DFT results

We ran r²SCAN on cubic ZrH2 and found that its cell volume V (Z = 4) is 110.4 Å³ and its volume per atom is 9.200 Å³.
We ran LDA on ordered HfW0.5Mo0.5O4 (Cmmm, #65) and found that its conventional cell volume (24 atoms) is 279.7 Å³.